DFT results

1. C28H22Cl4O4 (#2): DFT-HSE06 theoretical minimum vertical gap between the valence and conduction bands 1.31 eV, theoretical band gap in the presence of spin-orbit coupling 1.24 eV
2. Mg3SeS2 (#164): DFT-HSE06 theoretical minimum vertical gap between the valence and conduction bands 3.88 eV